Simulation summary

Sn3IrF3 in No. 160; r²SCAN+rVV10; computed minimum direct band gap 1.37 eV